Calculated properties

BaGe2F6 (C2/c), (110) surface, ending in F over Ba, from the bulk band edges by HSE06 -> surface electron affinity χ 0.79 eV
CaTlSbCl6 (P312), (11-20) surface, 14.0 Å film by r²SCAN -> surface electron affinity χ 3.49 eV
Cd₂SnAs₄ (Pnma, #62), (1 0 0) slab, As termination above Cd₂SnAs, from the bulk band edges by HSE06 -> surface electron affinity χ 4.26 eV
CuSbS (Pnma, #62), (0 1 0) slab, 5.9 Å film by SOGGA -> surface electron affinity χ 4.42 eV
trirutile Al₂TeO₆, (1 0 0) slab, 3 O termination above Al₂Te, from the bulk band edges by HSE06 -> surface electron affinity χ 5.46 eV
HgCd₃Se₄ (P-43m, #215), (1 1 0) slab, HgCdSe₂ termination above Cd₂Se₂, from the bulk band edges by r²SCAN+rVV10 -> surface electron affinity χ 5.37 eV
zircon-type LuVO₄, (1 1 0) slab, 2 O termination above LuV, from the bulk band edges by HSE06 -> surface electron affinity χ 4.58 eV
YCuS₂ (P2₁2₁2₁, #19), (0 0 1) slab, S termination above YCu, from the bulk band edges by r²SCAN -> surface electron affinity χ 4.20 eV
WMoO₆ (Amm2, #38), (1 0 0) slab, a half-occupied layer of O termination above WO₂, from the bulk band edges by r²SCAN -> surface electron affinity χ 6.16 eV
full-Heusler Ru₂TiSi, (1 1 0) slab, Ru₂TiSi termination above Ru₂TiSi, from the bulk band edges by HSE06 -> surface electron affinity χ 3.33 eV
Al6AsSb5 (C2), (100) surface, 6.4 Å film by mBEEF -> surface electron affinity χ 5.07 eV
BaCaAs₂ (P-6m2, #187), (10-11) slab, a half-occupied layer of As termination above Ba, from the bulk band edges by HSE06 -> surface electron affinity χ 3.21 eV